Pb2GeI6 (R-3m) / r²SCAN shifted to the HSE06 gap+SOC / refractive index perpendicular to the c axis at 589 nm 3.09 / n (E ∥ c, λ = 589 nm) 2.88